First-principles data

| crystal | theory | shift of the vacuum level caused by the 2D overlayer [eV] |
|---|---|---|
| Cd(101̄0) contact to ML SnSe₂ | r²SCAN+rVV10 | 0.986 |